First-principles data

Task: estimate the BEEF-vdW result for KCN (R3m).
Answer: orientationally averaged effective hole mass (harmonic average) 3.720 m_0

Task: estimate the GGA-PBEsol result for monoclinic ordered CsPbBr$_{0.5}$Cl$_{2.5}$ (Cm).
Answer: orientationally averaged effective hole mass (harmonic average) 0.815 m_0, Hill shear modulus 7.46 GPa, isotropic Young's modulus in the Voigt–Reuss–Hill (VRH) scheme 19.82 GPa, largest normal-mode wavenumber at the simulation cell's Brillouin-zone center 223.9 1/cm, mixing energy relative to CsPbBr$_{3}$ and CsPbCl$_{3}$ in the Cmcm structure 0.194 meV atom⁻¹ and Poisson's ratio (Hill) 0.329

Q: What does r²SCAN give for orthorhombic ordered ZnS$_{0.2}$Te$_{0.8}$ (Imm2)?
A: The orientationally averaged effective hole mass (harmonic average) is 0.379 m_0.

Q: What does TASK give for monoclinic NaTlIn$_{2}$Cl$_{4}$ (P2/m) (remark: doubtful)?
A: The orientationally averaged effective hole mass (harmonic average) is 0.473 m_0.

Q: What does r2SCAN-L give for CdBi2Te2Se2 (C2)?
A: The orientationally averaged effective hole mass (harmonic average) is 0.547 m_0.

Task: estimate the TM result for monoclinic ordered Hg$_{0.5}$Mg$_{0.5}$S$_{0.75}$Te$_{0.25}$ (Cm) (remark: doubtful).
Answer: orientationally averaged effective hole mass (harmonic average) 0.252 m_0

Q: What does r2SCAN+D3(BJ) give for dehydroxylated pyrophyllite (Al2Si4O11) (P-1)?
A: The orientationally averaged effective hole mass (harmonic average) is 4.062 m_0.

Task: estimate the BEEF-vdW result for H8N2ClF (F-43m) (at 2.5 GPa).
Answer: orientationally averaged effective hole mass (harmonic average) 2.181 m_0

Task: estimate the HSE06+D3 result for fcc Ar (Fm-3m) (at 1.5 GPa) (remark: doubtful).
Answer: orientationally averaged effective hole mass (harmonic average) 2.114 m_0

Q: What does SOGGA give for tetragonal YLa$_{2}$O$_{4}$Cl (P4/mmm) (remark: doubtful)?
A: The orientationally averaged effective hole mass (harmonic average) is 1.756 m_0.

Q: What does r2SCAN+rVV10 give for ScAgSe2 (C2/m)?
A: The orientationally averaged effective hole mass (harmonic average) is 0.324 m_0.

Q: What does HSE give for monoclinic SrGe$_{5}$Te$_{6}$ (C2/m) (remark: doubtful)?
A: The orientationally averaged effective hole mass (harmonic average) is 0.115 m_0.

Q: What does AM05 give for monoclinic LuSbO$_{4}$ (P2/c)?
A: The orientationally averaged effective hole mass (harmonic average) is 2.425 m_0.

Q: What does r²SCAN give for cubic CsRbZnSe (F$\bar{4}$3m)?
A: The orientationally averaged effective hole mass (harmonic average) is 0.952 m_0.

Task: estimate the GGA-PBEsol result for trigonal YHfTaO$_{6}$ (P$\bar{3}$1c) (remark: doubtful).
Answer: orientationally averaged effective hole mass (harmonic average) 1.945 m_0

Task: estimate the r²SCAN result for trigonal BaBi$_{2}$O$_{6}$ (P$\bar{3}$1m) (remark: doubtful).
Answer: orientationally averaged effective hole mass (harmonic average) 2.406 m_0

Q: What does r2SCAN+D3(BJ)-ATM give for triclinic CsGaGeSeS$_{3}$ (P1) (remark: doubtful)?
A: The orientationally averaged effective hole mass (harmonic average) is 1.409 m_0.

Task: estimate the rev-vdW-DF2 result for monoclinic AsSe (arsenic monoselenide) (P2$_{1}$/c) (at 4 GPa).
Answer: orientationally averaged effective hole mass (harmonic average) 0.526 m_0

Task: estimate the GGA-PBEsol result for monoclinic LiCuGa$_{2}$Se$_{2}$S$_{2}$ (C2).
Answer: orientationally averaged effective hole mass (harmonic average) 0.459 m_0, Hill shear modulus 26.88 GPa, isotropic Young's modulus in the Voigt–Reuss–Hill (VRH) scheme 70.22 GPa, largest normal-mode wavenumber at the simulation cell's Brillouin-zone center 433.1 1/cm, mixing energy relative to LiCuGa$_{2}$Se$_{4}$ and LiCuGa$_{2}$S$_{4}$ in the I$\bar{4}$2m structure 1.528 meV atom⁻¹ and Poisson's ratio (Hill) 0.306

Q: What does r2SCAN+D4 give for orthorhombic Ca$_{8}$BiSbTe$_{4}$Br$_{2}$ (C222)?
A: The orientationally averaged effective hole mass (harmonic average) is 0.348 m_0 and the median energy of optical transitions is 4.686 eV.

Q: What does GGA-PBEsol give for tetragonal Li$_{3}$AgI$_{4}$ (I$\bar{4}$2m)?
A: The orientationally averaged effective hole mass (harmonic average) is 0.805 m_0, the Hill shear modulus is 5.01 GPa, the isotropic Young's modulus in the Voigt–Reuss–Hill (VRH) scheme is 13.78 GPa, the elastic tensor component C$_{11}$ is 22.39 GPa and the elastic tensor component C$_{12}$ is 16.49 GPa.

Task: estimate the MS-PBEl result for CsRbKIrBr6 (F-43m).
Answer: orientationally averaged effective hole mass (harmonic average) 3.132 m_0

Q: What does PBEsol+D3 give for monoclinic Ca$_{4}$O$_{3}$F$_{2}$ (C2/m) (remark: doubtful)?
A: The orientationally averaged effective hole mass (harmonic average) is 1.583 m_0.

Q: What does vdW-DF3-opt1 give for monoclinic ordered LaPtI$_{0.5}$Br$_{0.5}$ (C2/m) (remark: doubtful)?
A: The orientationally averaged effective hole mass (harmonic average) is 0.748 m_0.